Computed values

EuAtBr (Pnma) / r2SCAN+rVV10 shifted to the HSE06 gap / refractive index at long wavelengths: 2.09 / electronic permittivity: 4.37 / refractive index at 589 nm: 2.15 / birefringence at long wavelengths: 0.020 / birefringence at 589 nm: 0.024 / Abbe number: 23
Br$_3$F (Cmc2$_1$), at 6 GPa / HSE06+D3 / lattice constant a: 6.251 Å / lattice constant b: 7.961 Å / lattice constant c: 7.062 Å / density: 4.889 g/cm³ / mean distance to the nearest neighbour: 2.127 Å / shortest distance from Br to its first shell of neighbours: 1.899 Å
Te$_5$S (C2), temperature: 300, bands: hse06, carriers: holes, doping: 19 / strained cells' levels (r2SCAN, without spin-orbit coupling) / holes' deformation potential: 2.8 eV
AgInTeSe (R3m) / r2SCAN+rVV10 / vibrational free energy (50 K): 17 meV/atom / vibrational free energy (100 K): 8 meV/atom / vibrational free energy (200 K): -24 meV/atom / vibrational free energy (298 K): -68 meV/atom / vibrational free energy (600 K): -247 meV/atom / vibrational free energy (1000 K): -545 meV/atom
Ca$_3$Au$_4$ intermetallic (R$\bar{3}$) / r²SCAN / permittivity at 633 nm (ε1): -5.4 / permittivity at 633 nm (ε2): 16
Ca$_2$Mo$_3$O$_8$ (calcium molybdenum oxide) (P$\bar{1}$), at 300 K / r2SCAN+U / median free path (heat carriers): 38 nm / median speed (heat carriers): 3.1 km/s / median lifetime (heat carriers): 11 ps
BaSr$_2$AlO$_4$F(101) (I4/mcm), terminated by half a plane of O$_2$F, with Sr, O, BaAl, O, Sr, O$_2$F and Sr beneath / r²SCAN / filled surface states above valence top: 0.25 eV / empty surface states below conduction bottom: 1.56 eV / tensile surface stress averaged over directions: 0.5 N/m
RuIrNi$_2$Al$_4$ intermetallic (Pmm2) / r²SCAN / volume: 12.6 Å³/atom
Li5Ni4N4 (P-6m2) / r²SCAN / density: 3.31 g/cm³
Zr$_2$Ni$_2$Sn intermetallic (P4/mbm) / r²SCAN / magnetic moment: 0.00 μB/atom
ordered ZnTe$_{0.5}$Se$_{0.5}$ (P$\bar{4}$m2), Te-on-Zn antisite defect (Te$_{\mathrm{Zn}}$) / HSE06 (remark: further charges may be stable) / transition level above valence band (+2/+1): 0.21 eV / transition level below conduction band (+2/+1): 1.78 eV / transition level above valence band (+1/0): 0.54 eV / transition level below conduction band (+1/0): 1.45 eV / transition level above valence band (0/-2): 1.61 eV / transition level below conduction band (0/-2): 0.38 eV
La$_2$W$_4$PbSiGe$_2$C$_2$ (I4mm) / LAK (remark: doubtful: it includes the strain energy of another functional's geometry) / formation energy: -0.12 eV/atom